DFT results

Within Meep, on r2SCAN, Ni2 Se1 Y2 [R-3m] is found to have a wire-grid polarizer extinction ratio at 365 nm of 23.4 dB and a transmission of the wire grid at 365 nm of 65 %. Ag2 Mg5 Sb4 [I-42m] was studied in Meep, on r2SCAN with the gap of HSE06, where its wire-grid polarizer extinction ratio at 365 nm equals 53.0 dB and its transmission of the wire grid at 365 nm equals 55 %. wurtzite InSb [P63mc] was studied in Meep, on r2SCAN with the gap of HSE06, where its wire-grid polarizer extinction ratio at 365 nm equals 46.1 dB and its transmission of the wire grid at 365 nm equals 61 %. Within Meep, on r2SCAN, Ca1 Ge2 N2 Sr2 [P2<sub>1</sub>/m] is found to have a wire-grid polarizer extinction ratio at 365 nm of 16.9 dB and a transmission of the wire grid at 365 nm of 70 %.